Computed values

BaSr4O5 (space group R-3m) / DFT-r2SCAN / unit-cell volume (hexagonal axes): 1066 Å³ / number of formula units Z: 6
InBPSb (space group R3m) / vdW-DF3-opt1 / unit-cell volume (hexagonal axes, Z = 3): 261.8 Å³
double perovskite Ba2LuNbO6 / DFT-PBEsol / unit-cell volume: 579.9 Å³ / number of formula units Z: 4
Lu2TaNbO8 (space group P2) / MACE-MPA-0+D3(BJ) (machine-learned potential) / unit-cell volume (12 atoms): 141.4 Å³
V8Co (space group I4/mmm) / MACE-MPA-0 (machine-learned potential) / unit-cell volume (Z = 2): 234.1 Å³
Cd2AgSn (space group F-43m) / DFT (LDA) / unit-cell volume (Z = 4): 327.7 Å³
BaCaTe2 (space group R-3m) / PET-MAD-S 1.6 (machine-learned potential) / unit-cell volume (hexagonal axes): 453.4 Å³ / number of formula units Z: 3
MgTiZnPt (space group F-43m) / r²SCAN+SOC / unit-cell volume: 247.6 Å³ / number of atoms in the cell: 16
low quartz (silicon dioxide) / BKS (force field) / unit-cell volume: 114.5 Å³ / number of atoms in the cell: 9 / volume per atom: 12.72 Å³
HfCu2Al5 (space group I4/mmm) / DFT-r2SCAN / unit-cell volume (Z = 2): 237.8 Å³
wurtzite mercuric telluride / r²SCAN+rVV10 / unit-cell volume (4 atoms): 139.1 Å³ / volume per atom: 34.78 Å³
BaAu2P4 (space group I4/mmm) / rMS-RPBEl / unit-cell volume: 303.7 Å³ / number of formula units Z: 2
BaReOs3Si4 (space group P1) / DFT-r2SCAN / unit-cell volume: 161.7 Å³ / number of atoms in the cell: 9 / volume per atom: 17.97 Å³
BaSrAgAs (space group F-43m) / DFT-PBEsol / unit-cell volume: 463.1 Å³ / number of atoms in the cell: 16 / volume per atom: 28.95 Å³
cubic Na3SbSe4 (space group I-43m) / r²SCAN+rVV10 / unit-cell volume (16 atoms): 409.4 Å³
Ga2GeSe (space group I-42d) / DFT-HSE06 / unit-cell volume (16 atoms): 384.3 Å³
SiGeN2O (space group P21) / SevenNet-0 (machine-learned potential) / unit-cell volume: 132.1 Å³ / number of formula units Z: 2
ZnMoO4 (zinc molybdenum oxide) (space group I4_1/a) / vdW-DF-cx / unit-cell volume: 264.0 Å³ / number of formula units Z: 4
LiYNiSn (space group F-43m) / DFT-PBEsol / unit-cell volume (16 atoms): 270.5 Å³
SrCu2 (space group Fd-3m) / SevenNet-l3i5 (machine-learned potential) / unit-cell volume: 467.9 Å³ / number of atoms in the cell: 24
K2PdC2 (space group P-3m1) / DFT-r2SCAN / unit-cell volume (Z = 1): 119.1 Å³
Ta2Fe3Ni (space group R-3m) / PET-OMat-S (machine-learned potential) / unit-cell volume (hexagonal axes, 18 atoms): 234.6 Å³ / volume per atom: 13.03 Å³
Ba3P2O8 (space group R-3m) / AM05 / unit-cell volume (hexagonal axes): 569.7 Å³ / number of atoms in the cell: 39
AgCuCdSnSe4 (space group I-4) / r²SCAN+rVV10 / unit-cell volume: 412.5 Å³ / number of formula units Z: 2